Within r2SCAN, Al2AsP (P-4m2) is found to have a volume of the conventional unit cell of 86.71 Å³ and a number of formula units Z of 1.

scheelite-type AgTcO4 (I4_1/a) was studied in r2SCAN, where its conventional cell volume (24 atoms) equals 324.5 Å³.

Mo4ZrN4 (I4/m) was studied in HSEsol, where its unit cell volume (Z = 2) equals 192.6 Å³ and its volume per atom equals 10.70 Å³.

Within r2SCAN, RhCu2 (P-3m1) is found to have a cell volume (Z = 1) of 37.36 Å³.

HfCrN2 (P-3m1) was studied in r2SCAN, where its unit-cell volume (4 atoms) equals 42.36 Å³.

Within PBE, RuRhCo (Imm2) is found to have a cell volume of 77.18 Å³ and a number of atoms in the cell of 6.

ScZr3Pd12 (P4/mmm) was studied in r2SCAN, where its cell volume V (Z = 1) equals 254.2 Å³ and its volume per atom equals 15.89 Å³.

Within AM05, CdMg3S2Se2 (Cmm2) is found to have a unit-cell volume (16 atoms) of 405.8 Å³.

ordered Mg0.5Cd0.5GeAs2 (I-4) was studied in PBEsol, where its unit cell volume (16 atoms) equals 396.1 Å³ and its volume per atom equals 24.75 Å³.

EuGdPd2P2 (P6_3/mmc) was studied in r2SCAN, where its volume of the unit cell (12 atoms) equals 239.5 Å³.

Within r2SCAN, HgSe (I4/mmm) (remark: doubtful: it relaxed to a cell whose proportions differ from the given one's by over 8%) is found to have a unit-cell volume of 210.5 Å³, a number of formula units Z of 4 and a volume per atom of 26.31 Å³.

Within PBEsol, Ba4Pd4LiAg3Zn4 (R3m) is found to have a cell volume (hexagonal axes) of 1143 Å³ and a number of atoms in the cell of 48.

Within r2SCAN+rVV10+SOC, SrTiO3 (P4mm) is found to have a volume of the conventional unit cell (5 atoms) of 59.21 Å³.

Within rigid-ion Morse (force field), ZnTiO3 (Cmc2_1) (remark: doubtful: it relaxed to a cell whose proportions differ from the given one's by over 8%) is found to have a cell volume V of 205.9 Å³ and a number of formula units Z of 4.

Within PBEsol, W4Ta3Mo9 (Pm-3m) is found to have a cell volume V of 252.4 Å³ and a number of formula units Z of 1.

Within r2SCAN+rVV10, NiCuAuSe (Immm) is found to have a volume of the conventional unit cell (32 atoms) of 493.8 Å³.

Within PBEsol, PbHfS3 (Pnma) is found to have a cell volume V of 448.9 Å³ and a number of atoms in the cell of 20.

stannite Cu2CdSnSe4 (I-42m) was studied in AM05, where its cell volume equals 387.5 Å³ and its number of atoms in the cell equals 16.

LaCeTiAlO6 (R3) was studied in MACE-MPA-0 (machine-learned potential), where its volume of the unit cell (hexagonal axes, Z = 3) equals 349.2 Å³.

Within r2SCANh, MgZn7Ga16Ge8N32 (I-42m) is found to have a volume of the conventional unit cell of 1444 Å³, a number of formula units Z of 2 and a volume per atom of 11.28 Å³.

SrZrBi2 (R-3m) was studied in r2SCAN+rVV10, where its unit-cell volume (hexagonal axes, Z = 3) equals 380.4 Å³.

ordered Sn0.25Ge0.75O2 (C2) was studied in PBE, where its unit cell volume equals 398.7 Å³ and its number of atoms in the cell equals 24.

Within SevenNet-0 (machine-learned potential), Pb2LaTaO6 (Pmm2) is found to have a unit-cell volume of 180.7 Å³ and a number of atoms in the cell of 10.

Within r2SCAN+U, CoO (C2) is found to have a cell volume V of 865.9 Å³ and a number of atoms in the cell of 88.